DFT results

When P-phase NaNbO3 (Pbcm) is calculated with DFT-LDA, the unit cell volume is 456.0 Å³ and the number of atoms in the cell is 40. When h-BN (P63/mmc, No. 194) is calculated with GFN1-xTB (tight binding), the unit cell volume is 36.73 Å³ and the number of atoms in the cell is 4. When KTlGeS3 (C2/m, No. 12) is calculated with r2SCAN+rVV10, the unit cell volume (24 atoms) is 650.2 Å³. We ran DFT-LDA on indium gallium oxide (InGaO3) (P63/mmc, No. 194) and found that its unit cell volume is 113.9 Å³ and its number of atoms in the cell is 10. We ran MS-PBEl on CuGaSTe (I212121, No. 24) and found that its unit cell volume is 368.5 Å³, its number of atoms in the cell is 16 and its volume per atom is 23.03 Å³. We ran r²SCAN on Sn4Ge3PbSi2 (R3m) and found that its unit cell volume (hexagonal axes, Z = 3) is 864.0 Å³ and its volume per atom is 28.80 Å³. When SrNiCuZn intermetallic (R3m, No. 160) is calculated with r2SCAN+rVV10, the unit cell volume (hexagonal axes, 12 atoms) is 234.7 Å³. When CrIr5 (P-62m) is calculated with optB88-vdW, the unit cell volume (6 atoms) is 85.02 Å³. When MnFe3Pt12 intermetallic (Im-3m, No. 229) is calculated with r²SCAN (remark: not the ground state), the unit cell volume (32 atoms) is 472.7 Å³. We ran r2SCAN+rVV10 on lutetium yttrium oxide (Lu3YO6) (C2/m, No. 12) and found that its unit cell volume is 519.2 Å³ and its number of atoms in the cell is 40. We ran r²SCAN on neptunium cobalt silicide (Np2Co3Si) (P63/mmc, No. 194) and found that its unit cell volume (12 atoms) is 171.2 Å³. We ran EAM (force field) on Mg5Pb intermetallic (P-62m, No. 189) and found that its unit cell volume (6 atoms) is 141.9 Å³.